With DFT-r2SCAN, we obtain for cubic Cs2TlAlCl6 (space group Fm-3m, cubic) a conventional cell volume (40 atoms) of 1244 Å³. With DFT-PBEsol, we obtain for orthorhombic SrCl2 (strontium chloride) (space group Pnma, orthorhombic) a conventional cell volume of 349.8 Å³, a number of atoms in the cell of 12 and a volume per atom of 29.15 Å³. Calculations on tetragonal RuCo3Al4 (space group P4/mmm, tetragonal) with DFT-r2SCAN yield a conventional cell volume (8 atoms) of 94.40 Å³ and a volume per atom of 11.80 Å³. With DFT-PBEsol, we obtain for orthorhombic HfTi2NbSi8 (space group Amm2, orthorhombic) a conventional cell volume of 349.9 Å³, a number of formula units Z of 2 and a volume per atom of 14.58 Å³. With r2SCAN+rVV10, we obtain for Pb6CdTe7 (space group R-3) a conventional cell volume (hexagonal axes) of 1394 Å³ and a number of formula units Z of 3. Calculations on cubic GeAsH (space group P213, cubic) with r2SCAN+rVV10 yield a conventional cell volume of 214.6 Å³ and a number of formula units Z of 4. With DFT-r2SCAN, we obtain for LiSb(BO3)2 (space group Pc) a conventional cell volume (Z = 2) of 223.0 Å³. With DFT-r2SCAN, we obtain for orthorhombic CsLiZrTe3 (space group Cmcm, orthorhombic) a conventional cell volume (24 atoms) of 814.6 Å³. With DFT-r2SCAN, we obtain for monoclinic Zn5GaAl6 (space group C2/m, monoclinic) a conventional cell volume (Z = 2) of 370.6 Å³ and a volume per atom of 15.44 Å³. With PET-MAD-S 1.6 (machine-learned potential), we obtain for cubic PbMoO3 a conventional cell volume (5 atoms) of 63.46 Å³. With DFT-r2SCAN, we obtain for monoclinic InSbTe2 (space group C2/m, monoclinic) a conventional cell volume of 604.6 Å³, a number of atoms in the cell of 16 and a volume per atom of 37.79 Å³. With DFT (LDA), we obtain for monoclinic Zr2NbHfSi4 (space group Pm, monoclinic) a conventional cell volume (8 atoms) of 130.4 Å³. With DFT-r2SCAN, we obtain for orthorhombic YPdGe2 (space group Cmcm, orthorhombic) a conventional cell volume (Z = 4) of 310.0 Å³. Calculations on fcc iridium with DFT-PBEsol yield a conventional cell volume of 56.32 Å³, a number of atoms in the cell of 4 and a volume per atom of 14.08 Å³. With PET-OMat-S (machine-learned potential), we obtain for tetragonal HfTa2N (space group P4/nmm, tetragonal) a conventional cell volume of 121.7 Å³ and a number of atoms in the cell of 8. Calculations on tetragonal TiAg2Al (space group P4/mmm, tetragonal) with DFT-PBEsol yield a conventional cell volume (Z = 1) of 64.90 Å³ and a volume per atom of 16.22 Å³. With optB88-vdW, we obtain for Mn2Ga2S5 (space group P-3m1) (remark: not the ground state) a conventional cell volume (9 atoms) of 182.3 Å³ and a volume per atom of 20.26 Å³. With DFT-r2SCAN, we obtain for Li2Ga2SeTe3 (space group C2) a conventional cell volume of 452.1 Å³ and a number of formula units Z of 2. Calculations on monoclinic BaNb3O8 (space group C2/m, monoclinic) with PET-OMat-S (machine-learned potential) yield a conventional cell volume (Z = 2) of 444.6 Å³ and a volume per atom of 18.53 Å³. With SevenNet-0 (machine-learned potential), we obtain for HfTa3Nb3C7 (space group R3m) a conventional cell volume (hexagonal axes) of 483.3 Å³ and a number of formula units Z of 3. Calculations on monoclinic Ca23GaSn4O32 (space group Cm, monoclinic) with r2SCANh yield a conventional cell volume (120 atoms) of 1720 Å³. Calculations on orthorhombic SrLaNaSSe2 (space group Cmcm, orthorhombic) with DFT-PBEsol yield a conventional cell volume (24 atoms) of 635.6 Å³ and a volume per atom of 26.48 Å³. Calculations on triclinic Co4Cr5O19 (space group P-1, triclinic) with r2SCAN+U+rVV10 yield a conventional cell volume (56 atoms) of 1086 Å³. With DFT-PBEsol, we obtain for tetragonal CPb9 (space group I-4, tetragonal) a conventional cell volume of 604.0 Å³, a number of atoms in the cell of 20 and a volume per atom of 30.20 Å³. Calculations on rhombohedral Y4GaN5 (space group R-3m, rhombohedral) with MACE-MPA-0 (machine-learned potential) yield a conventional cell volume (hexagonal axes, 30 atoms) of 412.2 Å³. With r2SCAN+rVV10, we obtain for orthorhombic Rb2AgVSe4 (space group Fddd, orthorhombic) a conventional cell volume of 1928 Å³ and a number of formula units Z of 8. With DFT-r2SCAN, we obtain for tetragonal Cd5STe4 (space group I-4m2, tetragonal) a conventional cell volume (20 atoms) of 661.1 Å³. With DFT-r2SCAN, we obtain for cubic In2ZrBr6 (space group Fm-3m, cubic) a conventional cell volume of 1183 Å³, a number of atoms in the cell of 36 and a volume per atom of 32.86 Å³. With PET-OMAD-S (machine-learned potential), we obtain for antifluorite K2Se (space group Fm-3m) a conventional cell volume (12 atoms) of 441.1 Å³. With DFT-r2SCAN, we obtain for orthorhombic LaLuS3 (space group Pnma, orthorhombic) a conventional cell volume (Z = 4) of 487.1 Å³. Calculations on orthorhombic AuBi4 (space group Ccce, orthorhombic) with DFT-PBE yield a conventional cell volume (20 atoms) of 613.5 Å³ and a volume per atom of 30.67 Å³. With DFT-PBEsol, we obtain for monoclinic Ti5VC5 (space group C2/m, monoclinic) a conventional cell volume of 231.0 Å³, a number of atoms in the cell of 22 and a volume per atom of 10.50 Å³.